crystal; space group; system; functional; remark; result
trilithium niobate; P2/c; Nb vacancy; hybrid DFT (HSE06); -; "(+/0) level relative to the valence band maximum 1.36 eV; (+/0) level's depth below the conduction band minimum 4.12 eV; (0/-) level relative to the valence band maximum 1.95 eV; (0/-) level's depth below the conduction band minimum 3.53 eV; (-/2-) level relative to the valence band maximum 2.39 eV; (-/2-) level's depth below the conduction band minimum 3.09 eV"
cubic calcium difluoride; -; Ca-site Na next to Ca-site Y; hybrid DFT (HSE06); the host may rearrange around Na_Ca–Y_Ca(-2); "(0/2-) level relative to the valence band maximum 9.24 eV; (0/2-) level's depth below the conduction band minimum 0.22 eV"
Ge1 N4 Si1 Zn2; I-4; N vacancy; hybrid DFT (HSE06); further charges may be stable; "(3+/+) level relative to the valence band maximum 0.57 eV; (3+/+) level's depth below the conduction band minimum 3.44 eV; (+/0) level relative to the valence band maximum 3.13 eV; (+/0) level's depth below the conduction band minimum 0.87 eV; (0/-) level relative to the valence band maximum 3.53 eV; (0/-) level's depth below the conduction band minimum 0.48 eV"
amorphous NbO (atomic ratio Nb:O = 28.6:71.4); -; Nb-site Ge, averaged over sites; DFT (r2SCAN); "the same calculation in HSE06 failed its lab check; a learned potential made the glass"; "(0/-) level relative to the valence band maximum 0.36 eV; (-/2-) level relative to the valence band maximum 3.17 eV; (2-/3-) level relative to the valence band maximum 3.03 eV; (-/3-) level relative to the valence band maximum 3.10 eV"
ScTiSbO6; P-31c; Ti on Sc's site; hybrid DFT (HSE06); -; "(+/0) level relative to the valence band maximum 3.10 eV; (+/0) level's depth below the conduction band minimum 1.33 eV"
Cu2CdGeSeS3; Cm; Cu vacancy; hybrid DFT (HSE06); -; "(0/-) level relative to the valence band maximum 0.07 eV; (0/-) level's depth below the conduction band minimum 1.34 eV"
orthorhombic perovskite yttrium orthoscandate; -; O vacancy, 8d: 0.19, 0.57, 0.69; hybrid DFT (HSE06); further charges may be stable; "(-/2-) level relative to the valence band maximum 5.80 eV; (-/2-) level's depth below the conduction band minimum 0.53 eV"
Ag1 Bi2 Cl1 Se3; P2_1/m; Se-site N, atomic position 2e: 0.05, 0.25, 0.15; hybrid DFT (HSE06); -; "(0/-) level relative to the valence band maximum 0.00 eV; (0/-) level's depth below the conduction band minimum 1.10 eV"
GeSi2As3; C2/m; As vacancy, site 4i at 0.34 0 0.95; r²SCAN+rVV10 with HSE06 band edges; further charges may be stable; "(0/-) level relative to the valence band maximum 0.15 eV; (0/-) level's depth below the conduction band minimum 1.10 eV; (-/2-) level relative to the valence band maximum 1.21 eV; (-/2-) level's depth below the conduction band minimum 0.04 eV"
Cu2 Hf1 Se1 Te2; C2/m; Cu on the Hf site; r²SCAN with HSE06 band edges; further charges may be stable; "(-/2-) level relative to the valence band maximum 0.08 eV; (-/2-) level's depth below the conduction band minimum 0.81 eV; (2-/3-) level relative to the valence band maximum 0.86 eV; (2-/3-) level's depth below the conduction band minimum 0.02 eV"
SiS2-type beryllium dichloride; -; Be vacancy; r²SCAN+rVV10 with HSE06 band edges; -; "(+/0) level relative to the valence band maximum 0.47 eV; (+/0) level's depth below the conduction band minimum 7.38 eV; (-/2-) level relative to the valence band maximum 4.41 eV; (-/2-) level's depth below the conduction band minimum 3.44 eV"
ferroelectric orthorhombic zirconium oxide; -; O self-interstitial; DD-RSH-CAM; -; "(0/2-) level relative to the valence band maximum 2.97 eV; (0/2-) level's depth below the conduction band minimum 3.48 eV"
Se5 Si2 Sr2; P2_1/c; Se-site As, atomic position 4e: 0.09, 0.08, 0.94; r²SCAN+rVV10 with HSE06 band edges; -; "(+/0) level relative to the valence band maximum 0.92 eV; (+/0) level's depth below the conduction band minimum 1.93 eV; (0/-) level relative to the valence band maximum 0.94 eV; (0/-) level's depth below the conduction band minimum 1.91 eV"
B2 K2 O6 Zr1; R-3m; O vacancy; hybrid DFT (HSE06); -; "(2+/+) level relative to the valence band maximum 2.90 eV; (2+/+) level's depth below the conduction band minimum 2.40 eV; (+/0) level relative to the valence band maximum 3.03 eV; (+/0) level's depth below the conduction band minimum 2.27 eV; (0/-) level relative to the valence band maximum 5.02 eV; (0/-) level's depth below the conduction band minimum 0.28 eV"
InAlAs2; R3m; As on Al's site; hybrid DFT (HSE06); -; "(2+/+) level relative to the valence band maximum 0.21 eV; (2+/+) level's depth below the conduction band minimum 1.17 eV; (+/0) level relative to the valence band maximum 0.59 eV; (+/0) level's depth below the conduction band minimum 0.80 eV"
wurtzite AlN; P63mc; S on N's site next to a vacancy of N; PBE0; -; "(3+/2+) level relative to the valence band maximum 0.80 eV; (2+/+) level relative to the valence band maximum 3.78 eV; (+/0) level relative to the valence band maximum 4.43 eV; (0/-) level relative to the valence band maximum 5.23 eV; (-/2-) level relative to the valence band maximum 5.74 eV"
Hg1 Mg1 S2; P3m1; Mg-site Li; DD-RSH-CAM; -; "(3+/-) level relative to the valence band maximum 0.73 eV; (3+/-) level's depth below the conduction band minimum 1.57 eV"
Bi3 Ca5 F1; I4/mcm; F self-interstitial; hybrid DFT (HSE06); -; "(0/-) level relative to the valence band maximum 0.00 eV; (0/-) level's depth below the conduction band minimum 0.42 eV"
Ga2 Mg1 N4 Si1; I-42m; Si-site Al; r²SCAN with HSE06 band edges; -; "(0/-) level relative to the valence band maximum 0.88 eV; (0/-) level's depth below the conduction band minimum 3.32 eV"
Cs4 H10 Mg3; Cmce; H self-interstitial; hybrid DFT (HSE06); -; "(+/-) level relative to the valence band maximum 2.68 eV; (+/-) level's depth below the conduction band minimum 1.58 eV"
cubic indium zinc sulfide; -; S vacancy; r²SCAN with HSE06 band edges; further charges may be stable; "(2+/0) level relative to the valence band maximum 1.82 eV; (2+/0) level's depth below the conduction band minimum 0.54 eV"
hafnium orthosilicate; I4_1/amd; O-site N next to Si on the Hf site; hybrid DFT (HSE06); N_O–Si_Hf(+4) may not be converged; "(4+/3+) level relative to the valence band maximum 0.77 eV; (4+/3+) level's depth below the conduction band minimum 6.47 eV"
alpha-aluminium oxide; -; O-site F next to the O self-interstitial; hybrid DFT (HSE06); "the host may rearrange around F_O–O_i(+1); F_O–O_i(-1) has rearranged away from the named sites"; "(+/-) level relative to the valence band maximum 2.66 eV; (+/-) level's depth below the conduction band minimum 5.45 eV"
B-tantalum(V) oxide; -; Ta-site Ir; hybrid DFT (HSE06); -; "(0/-) level relative to the valence band maximum 2.14 eV; (0/-) level's depth below the conduction band minimum 2.57 eV; (-/2-) level relative to the valence band maximum 2.63 eV; (-/2-) level's depth below the conduction band minimum 2.08 eV"
Ba5 O6 Sr1; C2/m; Ba vacancy, Wyckoff position 4g (0, 0.34, 0); r²SCAN with HSE06 band edges; further charges may be stable; "(-/2-) level relative to the valence band maximum 0.70 eV; (-/2-) level's depth below the conduction band minimum 2.78 eV"
Ag2ZnIn2S5; Cm; Sn on In's site, site 2a at 0.6 0 0.61; hybrid DFT (HSE06); further charges may be stable; "(+/0) level relative to the valence band maximum 1.22 eV; (+/0) level's depth below the conduction band minimum 0.02 eV"
indium gallium zinc oxide; P2/m; Ga vacancy, ordered alloy phase; hybrid DFT (HSE06); "the host may rearrange around v_Ga(0); v_Ga can rearrange into a lower defect"; "(0/3-) level relative to the valence band maximum 1.64 eV; (0/3-) level's depth below the conduction band minimum 1.34 eV"
hafnium zirconate; Pc; Hf vacancy, ordered alloy phase; DFT (r2SCAN); "the host may rearrange around v_Hf(-1); v_Hf can rearrange into a lower defect"; (-/2-) level relative to the valence band maximum 1.12 eV
monoclinic hafnium dioxide; P2_1/c; Hf-site Ti next to an interstitial F atom; hybrid DFT (HSE06); "the host may rearrange around Ti_Hf–F_i(0); Ti_Hf–F_i can rearrange into a lower defect"; "(0/-) level relative to the valence band maximum 1.32 eV; (0/-) level's depth below the conduction band minimum 4.37 eV"
Al2 P4 Sr3; C2/c; P-site O, 8f site, fractional coordinates 0.16, 0.08, 0.58; hybrid DFT (HSE06); further charges may be stable; "(+/-) level relative to the valence band maximum 1.74 eV; (+/-) level's depth below the conduction band minimum 0.24 eV"
Al2 C3 N6; R-3c; Al-site Ti; r²SCAN with HSE06 band edges; -; "(+/0) level relative to the valence band maximum 2.27 eV; (+/0) level's depth below the conduction band minimum 1.91 eV; (0/-) level relative to the valence band maximum 3.85 eV; (0/-) level's depth below the conduction band minimum 0.33 eV"
Bi2Ti2O7; C2/m; O vacancy, site 8j at 0.23 0.33 0.74; r²SCAN with HSE06 band edges; further charges may be stable; "(2+/0) level relative to the valence band maximum 2.89 eV; (2+/0) level's depth below the conduction band minimum 0.97 eV; (0/-) level relative to the valence band maximum 3.27 eV; (0/-) level's depth below the conduction band minimum 0.59 eV; (-/2-) level relative to the valence band maximum 3.54 eV; (-/2-) level's depth below the conduction band minimum 0.32 eV"